Computed values

Cmce CoGe2(201) on P-43m Cu3NbS4(110); r²SCAN+rVV10; shortest interatomic distance across the interface 2.18 Å
film of I4/m Zr5Te4(100) on Pm-3m Ca3PN(110); r²SCAN+rVV10; shortest interatomic distance across the interface 3.01 Å; potential step due to the interface dipole 1.34 eV